Formula, Space group, Theory, Adsorption energy of whole N2 in r2SCAN [eV]
Ra3Ga5(0001), #194, r2SCAN, -0.52
Zr2PdGa3(001), #8, r2SCAN, -0.77